Computed values

When Ac₂O₂Te (I4/mmm, #139) is calculated with r2SCAN+rVV10, the volume of the conventional unit cell (10 atoms) is 243.3 Å³.

We ran HISS on vacancy-ordered double perovskite rubidium hexachlorostannate and found that its unit cell volume is 1075 Å³ and its number of formula units Z is 4.